Computed values

crystal  symmetry  system  theory  electronic heat capacity coefficient γ [mJ/(mol K²)]
Ru2Ir9Co  P4/mmm  -  PBEsol+DMFT  29.04
BaMg2LaFe  P4/mmm  -2% biaxial strain in the (001) plane  PBEsol+DMFT  13.520
NdNi4Sn  Cmmm  -  PBEsol+DMFT  15.900
RhSn2  Fm-3m  -  PBEsol+DMFT  2.751